Simulation summary

Within LDA, Cs2KAlCl6 in Fm-3m, cubic is found to have a depth of absorption at 30.4 nm by TDDFT of 117.8 nm, a depth of absorption at 58.4 nm by TDDFT of 12.2 nm, a reflectance at 30.4 nm by TDDFT of 0.45 %, a reflectance at 58.4 nm by TDDFT of 8.0 % and a depth of absorption at 30.4 nm over that at 58.4 nm of 9.7.

AlB2-type ScB2 in P6/mmm was studied in LDA, where its depth of absorption at 30.4 nm by TDDFT equals 7.3 nm, its depth of absorption at 58.4 nm by TDDFT equals 14.3 nm, its reflectance at 30.4 nm by TDDFT equals 4.9 % and its reflectance at 58.4 nm by TDDFT equals 14.2 %.

Within r²SCAN, Tc4H3 in Fd-3m is found to have a depth of absorption at 30.4 nm by TDDFT of 20.2 nm, a depth of absorption at 58.4 nm by TDDFT of 5.0 nm, a reflectance at 30.4 nm by TDDFT of 0.39 % and a reflectance at 58.4 nm by TDDFT of 33.0 %.

Within LDA, Cs2SeBr6 in Fm-3m, cubic is found to have a depth of absorption at 30.4 nm by TDDFT of 112.4 nm, a depth of absorption at 58.4 nm by TDDFT of 14.2 nm, a reflectance at 30.4 nm by TDDFT of 0.41 %, a reflectance at 58.4 nm by TDDFT of 10.2 % and a depth of absorption at 30.4 nm over that at 58.4 nm of 7.9.

HfW2N in I4/mmm, tetragonal was studied in LDA, where its depth of absorption at 30.4 nm by TDDFT equals 7.7 nm, its depth of absorption at 58.4 nm by TDDFT equals 6.1 nm, its reflectance at 30.4 nm by TDDFT equals 2.37 % and its reflectance at 58.4 nm by TDDFT equals 32.7 %.

Within LDA, W4Os in I4/m, tetragonal is found to have a depth of absorption at 30.4 nm by TDDFT of 12.9 nm, a depth of absorption at 58.4 nm by TDDFT of 4.9 nm, a reflectance at 30.4 nm by TDDFT of 0.91 % and a reflectance at 58.4 nm by TDDFT of 45.6 %.

Within LDA, MgAlB4 in P6/mmm, hexagonal is found to have a depth of absorption at 30.4 nm by TDDFT of 92.2 nm, a depth of absorption at 58.4 nm by TDDFT of 12.1 nm, a reflectance at 30.4 nm by TDDFT of 0.42 % and a reflectance at 58.4 nm by TDDFT of 26.3 %.

Within LDA, LiHBrCl in Pmn21, orthorhombic is found to have a depth of absorption at 30.4 nm by TDDFT of 205.9 nm, a depth of absorption at 58.4 nm by TDDFT of 15.2 nm, a reflectance at 30.4 nm by TDDFT of 0.27 %, a reflectance at 58.4 nm by TDDFT of 6.2 % and a depth of absorption at 30.4 nm over that at 58.4 nm of 13.6.

Within LDA, PtBe5 in F-43m, cubic is found to have a depth of absorption at 30.4 nm by TDDFT of 25.6 nm, a depth of absorption at 58.4 nm by TDDFT of 9.7 nm, a reflectance at 30.4 nm by TDDFT of 0.62 % and a reflectance at 58.4 nm by TDDFT of 25.4 %.

Within LDA, LiMg2AlO4 in Cmmm, orthorhombic is found to have a depth of absorption at 30.4 nm by TDDFT of 24.9 nm, a depth of absorption at 58.4 nm by TDDFT of 6.6 nm, a reflectance at 30.4 nm by TDDFT of 0.57 % and a reflectance at 58.4 nm by TDDFT of 26.2 %.

TiP2 in Pnma, orthorhombic was studied in LDA, where its depth of absorption at 30.4 nm by TDDFT equals 16.7 nm, its depth of absorption at 58.4 nm by TDDFT equals 16.9 nm, its reflectance at 30.4 nm by TDDFT equals 0.62 %, its reflectance at 58.4 nm by TDDFT equals 28.0 % and its depth of absorption at 30.4 nm over that at 58.4 nm equals 1.0.

WRuB2 in Amm2, orthorhombic was studied in LDA, where its depth of absorption at 30.4 nm by TDDFT equals 15.0 nm, its depth of absorption at 58.4 nm by TDDFT equals 5.4 nm, its reflectance at 30.4 nm by TDDFT equals 0.93 % and its reflectance at 58.4 nm by TDDFT equals 31.4 %.